DFT results

Ba<sub>3</sub>BrN<sub>4</sub>Re (space group Pnma, orthorhombic) | r2SCAN+rVV10 | theoretical minimum direct band gap: 2.45 eV